| crystal | symmetry | case | theory | γel [mJ/(mol K²)] |
|---|---|---|---|---|
| Cu₃Ti₂ | Cmcm | - | PBEsol+DMFT | 30.370 |
| TiZr₂Se₃Te₃ | P3m1 | - | PBEsol+DMFT | 6.093 |
| Ru₂HfY | P4/mmm | - | PBEsol+DMFT | 4.348 |
| V₂TaTiGe₂ | P4mm | - | PBEsol+DMFT | 7.932 |
| NiCuSb2 | P-3m1 | - | PBEsol+DMFT | 3.788 |
| PdCo₃ | Pmmn | - | PBEsol+DMFT | 90.84 |
| Ga₅Fe₂Ba | C2/m | - | PBEsol+DMFT | 33.128 |
| V₂CAs₂ | R3̄m | biaxially strained by -0.75% in the (0001) plane | PBEsol+DMFT | 9.790 |
| SnVS₄ | Imma | - | PBEsol+DMFT | 28.542 |
| Fe₃VZr₂ | R3̄m | - | PBEsol+DMFT | 51.264 |
| AlV₃N | Cmcm | - | PBEsol+DMFT | 13.600 |
| PdFeS₂ | P6̄m2 | same cell size and shape as VPdS₂ | PBEsol+DMFT | 22.120 |
| FeSc₃O | Pm3̄m | under biaxial strain of -1.5% in the (111) plane, other dimensions fixed | PBEsol+DMFT | 61.40 |
| Ru₂NiPt | P4mm | - | PBEsol+DMFT | 15.104 |
| Ni2Al3 | I4/mmm | - | PBEsol+DMFT | 2.985 |
| Sn₂Ni | I4/mcm | - | PBEsol+DMFT | 3.555 |
| Ti₂CO | R3m | - | PBEsol+DMFT | 2.524 |
| TiPdSi | Pnma | - | PBEsol+DMFT | 0.990 |
| CoCu5 | P4/mmm | - | PBEsol+DMFT | 35.574 |
| RuTaN | P4/nmm | - | PBEsol+DMFT | 5.115 |
| CaF2-type FeSi₂ | - | - | PBEsol+DMFT | 9.231 |
| CoRu₃Hf₄ | Pmmm | biaxially strained by -1% in the (001) plane | PBEsol+DMFT | 17.256 |
| TiTa₂Hf₃N₆ | P3m1 | - | PBEsol+DMFT | 5.11 |
| L12 PtNi3 | Pm-3m | +1.5% uniaxial strain along [110] | PBEsol+DMFT | 38.924 |